{"compound": "NiRhCuIn", "space_group": "F-43m", "method": "r²SCAN", "absorptive part of the interband relative permittivity at 0.5 eV": 23, "absorptive part of the interband relative permittivity at 0.75 eV": 34, "absorptive part of the interband relative permittivity at 1 eV": 33, "absorptive part of the interband relative permittivity at 1.25 eV": 32, "absorptive part of the interband relative permittivity at 1.5 eV": 25, "absorptive part of the interband relative permittivity at 2 eV": 18}
{"compound": "Sc6RuPd", "space_group": "I4/mmm", "method": "r²SCAN", "absorptive part of the interband relative permittivity at 0.5 eV": 58, "absorptive part of the interband relative permittivity at 0.75 eV": 43, "absorptive part of the interband relative permittivity at 1 eV": 33, "absorptive part of the interband relative permittivity at 1.25 eV": 23, "absorptive part of the interband relative permittivity at 1.5 eV": 16, "absorptive part of the interband relative permittivity at 2 eV": 12}
{"compound": "La2Cu2AsO2S", "space_group": "P4mm", "method": "r²SCAN", "absorptive part of the interband relative permittivity at 0.5 eV": 12, "absorptive part of the interband relative permittivity at 0.75 eV": 6.8, "absorptive part of the interband relative permittivity at 1 eV": 1.5, "absorptive part of the interband relative permittivity at 1.25 eV": 0.95, "absorptive part of the interband relative permittivity at 1.5 eV": 2.2, "absorptive part of the interband relative permittivity at 2 eV": 0.83}
{"compound": "LaIn", "space_group": "P4/mmm", "method": "r²SCAN", "absorptive part of the interband relative permittivity at 0.5 eV": 59, "absorptive part of the interband relative permittivity at 0.75 eV": 42, "absorptive part of the interband relative permittivity at 1 eV": 28, "absorptive part of the interband relative permittivity at 1.25 eV": 21, "absorptive part of the interband relative permittivity at 1.5 eV": 19, "absorptive part of the interband relative permittivity at 2 eV": 23}
{"compound": "BaPdGe3", "space_group": "I4mm", "method": "r²SCAN", "absorptive part of the interband relative permittivity at 3 eV": 14, "absorptive part of the interband relative permittivity at 5 eV": 7.3}
{"compound": "Sr2ScPt4Si3", "space_group": "P-4m2", "method": "r²SCAN", "absorptive part of the interband relative permittivity at 0.5 eV": 72, "absorptive part of the interband relative permittivity at 0.75 eV": 44, "absorptive part of the interband relative permittivity at 1 eV": 31, "absorptive part of the interband relative permittivity at 1.25 eV": 26, "absorptive part of the interband relative permittivity at 1.5 eV": 19, "absorptive part of the interband relative permittivity at 2 eV": 9.0}
{"compound": "Pt7ZnBi2P2", "space_group": "I4/mmm", "method": "r²SCAN", "absorptive part of the interband relative permittivity at 3 eV": 12, "absorptive part of the interband relative permittivity at 5 eV": 6.0}
{"compound": "Ru2PdGa3", "space_group": "Cmmm", "method": "r²SCAN", "absorptive part of the interband relative permittivity at 3 eV": 13, "absorptive part of the interband relative permittivity at 5 eV": 6.8}
{"compound": "Rb3Pb2CeS6", "space_group": "C2/m", "method": "r2SCAN+rVV10", "absorptive part of the interband relative permittivity at 0.5 eV": 1.3, "absorptive part of the interband relative permittivity at 0.75 eV": 0.17, "absorptive part of the interband relative permittivity at 1 eV": 2.0, "absorptive part of the interband relative permittivity at 1.25 eV": 2.5, "absorptive part of the interband relative permittivity at 1.5 eV": 3.4, "absorptive part of the interband relative permittivity at 2 eV": 2.9}
{"compound": "Mg2GaBi", "space_group": "P4/mmm", "method": "r²SCAN", "absorptive part of the interband relative permittivity at 0.5 eV": 57, "absorptive part of the interband relative permittivity at 0.75 eV": 44, "absorptive part of the interband relative permittivity at 1 eV": 79, "absorptive part of the interband relative permittivity at 1.25 eV": 28, "absorptive part of the interband relative permittivity at 1.5 eV": 15, "absorptive part of the interband relative permittivity at 2 eV": 17}
{"compound": "LaScAu4In2", "space_group": "R-3m", "method": "r²SCAN", "absorptive part of the interband relative permittivity at 0.5 eV": 87, "absorptive part of the interband relative permittivity at 0.75 eV": 55, "absorptive part of the interband relative permittivity at 1 eV": 47, "absorptive part of the interband relative permittivity at 1.25 eV": 35, "absorptive part of the interband relative permittivity at 1.5 eV": 24, "absorptive part of the interband relative permittivity at 2 eV": 12}
{"compound": "Sr2Pd6GaSi", "space_group": "C2/m", "method": "r²SCAN", "absorptive part of the interband relative permittivity at 0.5 eV": 50, "absorptive part of the interband relative permittivity at 0.75 eV": 33, "absorptive part of the interband relative permittivity at 1 eV": 21, "absorptive part of the interband relative permittivity at 1.25 eV": 17, "absorptive part of the interband relative permittivity at 1.5 eV": 15, "absorptive part of the interband relative permittivity at 2 eV": 17}